{"formula": "AgLaSb2", "sg": "#129", "xc": "LDA", "cell volume (8 atoms) [Å³]": 199.6}
{"formula": "vacancy-ordered double perovskite rubidium hexachlorozirconate", "xc": "r²SCAN+rVV10", "cell volume [Å³]": 1012, "number of formula units Z": 4}
{"formula": "PbTh", "sg": "#141", "xc": "PET-OMat-S (machine-learned potential)", "cell volume (Z = 4) [Å³]": 247.2}
{"formula": "Hf2Pd2AlSb", "sg": "I-42d", "xc": "r²SCAN", "cell volume (24 atoms) [Å³]": 487.2}
{"formula": "YPbSbI2", "sg": "#156", "xc": "r²SCAN+rVV10", "cell volume [Å³]": 183.2, "number of atoms in the cell": 5}
{"formula": "Si7C", "sg": "#38", "xc": "r²SCAN", "cell volume (16 atoms) [Å³]": 279.2}
{"formula": "Be3Zr3Si2B", "sg": "#43", "xc": "r²SCAN", "cell volume (Z = 8) [Å³]": 982.1}
{"formula": "Mo4Nb3Ta2", "sg": "#164", "xc": "r²SCAN", "cell volume [Å³]": 151.1, "number of atoms in the cell": 9, "volume per atom [Å³]": 16.79}
{"formula": "Ni2FeTa6", "sg": "#140", "xc": "r²SCAN", "cell volume [Å³]": 555.1, "number of atoms in the cell": 36, "volume per atom [Å³]": 15.42}
{"formula": "B2 FeCo", "xc": "EAM (force field)", "cell volume (2 atoms) [Å³]": 22.75}
{"formula": "Ba2BiSbO2Te3", "sg": "Cm", "xc": "GGA-PBEsol", "cell volume (18 atoms) [Å³]": 518.9, "volume per atom [Å³]": 28.83}
{"formula": "ThLa3Sb2", "sg": "#115", "xc": "r²SCAN", "cell volume (Z = 1) [Å³]": 198.1, "volume per atom [Å³]": 33.01}
{"formula": "Ga2AsBi", "sg": "#115", "xc": "AM05", "cell volume [Å³]": 110.9, "number of formula units Z": 1}
{"formula": "Zn6Cd4Te3SSe6", "sg": "#6", "xc": "N12", "cell volume [Å³]": 522.0, "number of formula units Z": 1, "volume per atom [Å³]": 26.10}
{"formula": "RuRh", "sg": "P-3m1", "xc": "SCAN", "cell volume (4 atoms) [Å³]": 54.32}
{"formula": "V3Hf2N5", "sg": "#166", "xc": "MACE-MPA-0 (machine-learned potential)", "cell volume (hexagonal axes) [Å³]": 297.8, "number of formula units Z": 3}
{"formula": "ZrZn2O4", "sg": "#74", "xc": "r²SCAN", "cell volume (28 atoms) [Å³]": 331.5, "volume per atom [Å³]": 11.84}
{"formula": "RbBiF4", "sg": "R-3m", "xc": "GGA-PBEsol", "cell volume (hexagonal axes, 18 atoms) [Å³]": 327.0}
{"formula": "RuMnCaP2", "sg": "#22", "xc": "GGA-PBEsol", "cell volume (Z = 4) [Å³]": 301.4}
{"formula": "Ni2SeS", "sg": "#187", "xc": "GGA-PBEsol", "cell volume [Å³]": 55.07, "number of atoms in the cell": 4}
{"formula": "BiLiCa", "sg": "#194", "xc": "r²SCAN", "cell volume [Å³]": 156.8, "number of atoms in the cell": 6, "volume per atom [Å³]": 26.13}
{"formula": "SnCu2Ag", "sg": "#40", "xc": "PET-MAD-S 1.6 (machine-learned potential)", "cell volume [Å³]": 252.8, "number of formula units Z": 4}
{"formula": "VSn6La17O36", "sg": "#1", "xc": "r²SCAN", "cell volume (Z = 1) [Å³]": 1040, "volume per atom [Å³]": 17.34}
{"formula": "AlW2C", "sg": "#194", "xc": "GGA-PBEsol", "cell volume (8 atoms) [Å³]": 104.6, "volume per atom [Å³]": 13.07}